Calculated properties

At the DFT-PBEsol level, PbSi5C6 (P31m, trigonal) shows a n_∞ (orientational average) of 2.915 and an optical anisotropy Δn (n_e − n_o) of 0.066.